LaMgCuAg in F-43m by r²SCAN => formation energy -0.16 eV per atom
Ho3Mn3Ga2Si in P-62m by r²SCAN => rms displacement along one axis at 0 K (Ho) 0.034 Å, rms displacement along one axis at 0 K (Mn) 0.046 Å, rms displacement along one axis at 0 K (Ga) 0.042 Å, rms displacement along one axis at 0 K (Si) 0.053 Å
SnF4 in I41/a, at 300 K by r²SCAN => cubic forces at classical thermal displacements percent of harmonic 15, four phonon percent of heat carrying phonons scattering 6, tunnelling percent of conductivity 9
WSi in P4/nmm by r²SCAN => volume 14.0 Å³ per atom
ZnSiSb2 in I-42d, Sb on Si's site, in the growth that favours it most by r²SCAN+rVV10 with HSE06 band edges (remark: further charges may be stable) => formation energy with Fermi level in mid gap 0.80 eV
Sr5Mg4In4 in I4/m by r²SCAN => log moment slope with log volume 1.80, hydrostatic bulk modulus 29.7 GPa
HfIn2 in Pnma by r²SCAN => nearest neighbours (In–In) 2.94 Å, nearest neighbours (Hf–In) 2.99 Å
Ca3Pd3Sn in Cmcm by r²SCAN => mean Bader basin volume (Ca) 14.8 Å³, mean Bader basin volume (Pd) 29.5 Å³, mean Bader basin volume (Sn) 30.0 Å³
KCa2ReN4 in Pmn21 by HSE06 => calculated least direct gap 4.11 eV, calculated band gap with spin-orbit coupling 3.96 eV, calculated least direct gap with spin-orbit coupling 4.09 eV
yttrium orthovanadate in P4/nbm by r²SCAN => mean Bader charge (Y) 2.32 e, mean Bader charge (V) 2.31 e, mean Bader charge (O) -1.16 e
Ba2MgAsP in Cmc21, for T = 600 K by r²SCAN+rVV10 => median speed (heat carriers along the best direction) 1.7 km/s, median lifetime (heat carriers along the best direction) 6.6 ps
C9H4MnN2O4 in P21/c, (10-3) surface, ending in O (out of C3ONH) over H (out of COH2), C (out of MnC2ON), CH (out of C2OH), CO (out of C2OH), MnCON (out of MnC2ON), COH (out of COH2), C3ONH, 2 C, C3NH (out of C3ONH) and COH2, from the bulk band edges by r²SCAN+rVV10 => surface electron affinity 3.38 eV
SrPd6Ga4 in P-6m2 by r²SCAN => states at the Fermi level per eV per atom of its element (Sr 4d) 0.46, states at the Fermi level per eV per atom of its element (Pd 4d) 0.24, states at the Fermi level per eV per atom of its element (Ga 4s) 0.063, states at the Fermi level per eV per atom of its element (Ga 4p) 0.41
HfAu in P4/nmm by r²SCAN => lowest optical phonon at the zone centre (negative if imaginary) 94.30 cm⁻¹
RbGaVF6 in P312 by r²SCAN+U shifted to the HSE06 gap => onset of direct absorption at 1 per μm 4.84 eV, calculated onset above band gap 1.69 eV, onset of direct absorption at 10 per μm 8.83 eV, direct absorption at 589 nm 0.00 per μm, efficiency of an ideal solar cell 0.5 μm thick by direct absorption 0.3 %
DyCu4In in F-43m, cadmium substituting for indium, site fraction 1/4 by PBEsol => density of states within about 0.4 eV of the Fermi level 1.184 states/eV per atom, spin polarisation near the Fermi level -72.76 %, net spin moment of the cell 19.48 μB, largest spin moment on one atom 4.749 μB